First-principles data

compound & symmetry & system & method & remark & result \\
\hline
olivine-type CoMgSiO4 & - & at T = 600 K & r2SCAN+U & - & frequency below which heat is carried in 100 nm grains (50%) 103 cm-1; frequency below which heat is carried in 100 nm grains (90%) 343 cm-1 \\
ZrRhIn2 & I4/mmm & - & r²SCAN & - & interband ε2 (0.5 eV) 49; interband ε2 (0.75 eV) 36; interband ε2 (1 eV) 45; interband ε2 (1.25 eV) 39; interband ε2 (1.5 eV) 35; interband ε2 (2 eV) 25 \\
VCoIr2 & P4/mmm & - & r²SCAN & - & plasma frequency 4.05 eV; rms Fermi velocity 3.72 ×10⁵ m/s; resistivity times mean free path 12.4 ×10⁻¹⁶ Ω m²; lowest plasma frequency 3.98 eV; highest plasma frequency 4.20 eV; resistivity times mean free path along best axis 10.7 ×10⁻¹⁶ Ω m² \\
Bi2CaO5 & Pbca & - & r2SCAN + spin-orbit coupling & - & valence spin splitting 0.00 meV; valence spin splitting coefficient α 0.00 eV Å; conduction spin splitting 0.00 meV; conduction spin splitting coefficient α 0.00 eV Å \\
LiP5 & Pna21 & - & HSE06 + spin-orbit coupling & - & undoped Seebeck coefficient (b, 900 K) 161 μV/K; undoped Seebeck coefficient (c, 900 K) -728 μV/K \\
C24H20BRb & I-42m & holes & HSE06 + spin-orbit coupling & The holes are so heavy that they may hop rather than move in bands, which the calculation assumes & Seebeck coefficient at 300 K (doping 1e+18 per cm³) 798 μV/K; Seebeck coefficient at 300 K (doping 1e+19 per cm³) 600 μV/K; Seebeck coefficient at 300 K (doping 1e+20 per cm³) 401 μV/K; Seebeck coefficient at 300 K (doping 1e+21 per cm³) 198 μV/K \\
In2RuLaBa & P4/mmm & - & r²SCAN & - & field gradient Vzz (Ba) -0.69 ×10²¹ V/m²; field gradient's asymmetry (Ba) 0.00; quadrupole coupling size (Ba) 3.93 MHz; highest NQR line (Ba) 1.96 MHz; field gradient Vzz (Ru) 12.0 ×10²¹ V/m²; field gradient's asymmetry (Ru) 0.00 \\
AlHf2ScC & P4/mmm & - & r²SCAN & - & mean Bader basin volume (Sc) 11.1 Å³; mean Bader basin volume (Hf) 16.9 Å³; mean Bader basin volume (Al) 28.4 Å³; mean Bader basin volume (C) 14.9 Å³ \\